Calculated properties

According to r2SCAN meta-GGA, Cu₂GeS₃ (#44) has an ε″ (interband, 3 eV) of 5.0 and an ε″ (interband, 5 eV) of 6.5. According to r2SCAN meta-GGA, PdAl2 (I4/mmm) has a Drude plasma energy ħΩ_p of 6.35 eV, a root-mean-square Fermi velocity of 10.5 ×10⁵ m/s, a product of electrical resistivity ρ and carrier mean free path λ of 13.1 ×10⁻¹⁶ Ω m², a smallest intraband plasma frequency of 3.78 eV, a ħω_p (max) of 7.31 eV and a ρ × λ (best axis) of 10.0 ×10⁻¹⁶ Ω m². At the r2SCAN meta-GGA level, MnIn₂Cr₂S₆ (#12) shows a mean Bader atomic volume of manganese of 11.2 Å³, a mean Bader atomic volume of indium of 17.1 Å³, a mean Bader atomic volume of chromium of 10.4 Å³ and a mean Bader atomic volume of sulfur of 24.6 Å³. According to r2SCAN+U, Na2LiMnCl6 (P1) has an E_hull of 32 meV/atom and a crystallographic density D_x of 2.36 g/cm3. According to r2SCAN+rVV10, C₁₀H₈BrS₈ (#15) has a 2p-projected local density of states at the Fermi level per eV per carbon atom of 0.058, a 1s-projected local density of states at the Fermi level per eV per hydrogen atom of 0.001, a 3p-projected local density of states at the Fermi level per eV per sulfur atom of 0.13 and a 4p-projected local density of states at the Fermi level per eV per bromine atom of 0.055. At the r2SCAN meta-GGA level, Y₃BiO₃ (#12) (temperature: 300 K) shows a phonon frequency below which 50% of the heat is carried of 45 cm-1 and a phonon frequency below which 90% of the heat is carried of 196 cm-1. According to r2SCAN meta-GGA, NbNiCuZn (P4mm) has a Fermi-level density of states of 0.63 per eV per atom. According to r2SCAN meta-GGA, La₂Au₄AlSi₃ (#115) has a mean Bader atomic volume of lanthanum of 21.4 Å³, a mean Bader atomic volume of gold of 25.1 Å³, a mean Bader atomic volume of aluminum of 8.2 Å³ and a mean Bader atomic volume of silicon of 15.6 Å³. At the r2SCAN meta-GGA level, WIr2Al8 (Immm) shows a V_zz at the W nucleus of -12.0 ×10²¹ V/m². At the r2SCANh level, Cs₃AsTe₄ (#62) shows a magnetization M of 0.00 μB/atom. According to r2SCAN meta-GGA, Ag₂AlBO₄ (#82) (temperature: 600 K) has a lattice thermal conductivity (k_L) of 1.6 W/m·K, a lattice thermal conductivity without isotope scattering of 1.7 W/m·K, a κ_ph with boundary scattering for 100 nm grains of 1.6 W/m·K, a lattice thermal diffusivity α_L of 0.49 mm²/s, an isochoric volumetric heat capacity of 3.39 MJ/(m³ K) and a heat-capacity-weighted phonon–phonon linewidth in per cent of frequency of 7.6. At the DFT (PBEsol) level, Nb₆RhGa (#200) (remark: without LO-TO splitting) shows a highest phonon wavenumber at q = 0 (without LO–TO splitting) of 244 cm-1.